formula; space group; case; theory; remark; result
As2 Ba1 Ir1 Ru1; I4̄m2, tetragonal; -; rev-vdW-DF2; -; density of states within about 0.2 eV of the Fermi energy 0.480 states/eV per atom
Ge2 Ir1 Y1; Cmcm, orthorhombic; at 9 gigapascals; DFT (r2SCAN); -; density of states within about 0.2 eV of the Fermi energy 0.375 states/eV per atom
RuNiCu; Imm2; +1.6% uniaxial strain along [010]; DFT (PBEsol); -; "density of states within about 0.2 eV of the Fermi energy 1.543 states/eV per atom; Fermi-surface average of v_F 2.050 10⁵ m/s; strain energy 1.121 meV/atom; uniaxial stress (+ tensile, − compressive) 1.896 GPa"
(110)-oriented Au2 In1 Sb1 surface; P4/mmm, tetragonal; 5.6 Å slab; HISS; doubtful; density of states within about 0.2 eV of the Fermi energy 0.369 states/eV per atom
Ag2 Ba3 Bi4; C2/m, monoclinic; -; WC; -; density of states within about 0.2 eV of the Fermi energy 0.308 states/eV per atom
Au1 La1; Cmcm, orthorhombic; -; hybrid DFT (HSE06); -; "density of states within about 0.2 eV of the Fermi energy 0.571 states/eV per atom; Fermi-surface average of v_F 4.953 10⁵ m/s"
Cl6 Na1 Rh1; R3̄, rhombohedral; -; AM05; doubtful: the cells may be in different spin or electronic states, so their differences needn't come from the stated change; density of states within about 0.2 eV of the Fermi energy 0.979 states/eV per atom
Ag3 Ga1 Te4; I4̄2m, tetragonal; -; vdW-DF-cx; -; density of states within about 0.2 eV of the Fermi energy 0.664 states/eV per atom
Ni2 P2 Zr1; I4/mmm, tetragonal; biaxially strained by +1% in the (100) plane, cell otherwise fixed; DFT (PBEsol); -; "density of states within about 0.2 eV of the Fermi energy 0.412 states/eV per atom; strain energy 3.568 meV/atom; mean in-plane normal stress in the tension-positive convention 4.208 GPa"
Au1 Hf1 In1 Ir1; F4̄3m, cubic; lattice parameters set to HfIrCuIn values; DFT (r2SCAN); -; "density of states within about 0.2 eV of the Fermi energy 0.481 states/eV per atom; Fermi-surface average of v_F 5.817 10⁵ m/s; direction-averaged ω_p 5.262 eV; directionally averaged resistivity–mean free path product 11.44 10⁻¹⁶ Ω m²"
Cs1 F6 Hg1 Rb1; P3m1, trigonal; -; r2SCAN+rVV10; doubtful: the average over energy may be far from the value at the Fermi level itself, and can even change the other way; density of states within about 0.2 eV of the Fermi energy 1.070 states/eV per atom
Bi2 Ca1 Zr1; R3̄m, rhombohedral; uniaxial ε_[11̄00] = +2.4%, ε_⊥ = 0; DFT (r2SCAN); -; "density of states within about 0.2 eV of the Fermi energy 0.217 states/eV per atom; Fermi-surface average of v_F 5.352 10⁵ m/s; strain energy 4.622 meV/atom; uniaxial stress (+ tensile, − compressive) 2.017 GPa"
Al2 Co1 Pt1; Pmc2₁, orthorhombic; lattice parameters set to CoCuAl₂ values; HISS; -; "density of states within about 0.2 eV of the Fermi energy 0.191 states/eV per atom; spin polarization near E_F 21.58 %; maximum site-projected spin moment 1.570 Bohr magnetons"
FeNi2Ga; I4/mmm; on the lattice of FePt2Ga; DFT (r2SCAN); -; "density of states within about 0.2 eV of the Fermi energy 0.687 states/eV per atom; Fermi-surface average of v_F 3.586 10⁵ m/s; spin polarization near E_F -51.96 %; maximum site-projected spin moment 3.306 Bohr magnetons"
Ga3 Hf2 Ir1; R3̄m, rhombohedral; -; DFT (PBEsol); -; density of states within about 0.2 eV of the Fermi energy 0.523 states/eV per atom
TaSe2; -; sheet; vdW-DF3-opt2; -; density of states within about 0.2 eV of the Fermi energy 0.611 states/eV per atom
(110)-oriented Au3 Bi1 Mg2 surface; P4/mmm, tetragonal; 9.4 Å slab; MS1; doubtful; density of states within about 0.2 eV of the Fermi energy 0.285 states/eV per atom
Rh3Zn; Imm2; -1.5% biaxial strain in the (100) plane; v2-sregTM; -; "density of states within about 0.2 eV of the Fermi energy 0.685 states/eV per atom; Fermi-surface average of v_F 4.258 10⁵ m/s"
Co1 Ru3 Si5 W1; P4mm, tetragonal; -; r2SCAN+rVV10; -; density of states within about 0.2 eV of the Fermi energy 0.452 states/eV per atom
Sr2PtZn; P4/mmm; -; hybrid DFT (HSE06); -; density of states within about 0.2 eV of the Fermi energy 0.516 states/eV per atom
Pd1 Rh1; P6̄m2, hexagonal; -; DFT (PBEsol); -; "density of states within about 0.2 eV of the Fermi energy 2.070 states/eV per atom; Fermi-surface average of v_F 2.616 10⁵ m/s; direction-averaged ω_p 6.281 eV; Drude plasma frequency for light polarized in the basal plane 6.217 eV; Drude ħω_p (c-axis component) 6.407 eV; directionally averaged resistivity–mean free path product 4.850 10⁻¹⁶ Ω m²"
B2 RuAl; -; -; rev-vdW-DF2; -; "density of states within about 0.2 eV of the Fermi energy 0.793 states/eV per atom; Fermi-surface average of v_F 5.585 10⁵ m/s"
CaF2-type PtAl₂; -; uniaxial ε_[111] = +2%, ε_⊥ = 0; hybrid DFT (HSE06); -; "density of states within about 0.2 eV of the Fermi energy 0.323 states/eV per atom; Fermi-surface average of v_F 12.18 10⁵ m/s; strain energy 4.735 meV/atom; uniaxial stress (+ tensile, − compressive) 4.075 GPa"
(112̄0)-oriented Mo1 N1 Ta1 surface; R3m, rhombohedral; 5.9 Å slab; DFT (r2SCAN); -; density of states within about 0.2 eV of the Fermi energy 0.568 states/eV per atom